When CuF4Na in P-3, trigonal is calculated with r2SCAN, the crystallographic density Dx is 3.75 g/cm³, the energy relative to competing phases is 36 meV/atom and the E_coh per atom is 3.52 eV/atom.
When Ge2TaTi in R-3m, rhombohedral is calculated with PBEsol, the min. optical phonon freq. at Γ (imag. as negative) is 141.7 cm-1, the ab-plane electron-phonon resistivity at 300 K is 47.81 μΩ·cm, the c-axis electron-phonon resistivity at 300 K is 56.05 μΩ·cm, the electron-phonon mass enhancement parameter λ is 0.723 and the conduction-electron mean free path at 300 K is 2.691 nm.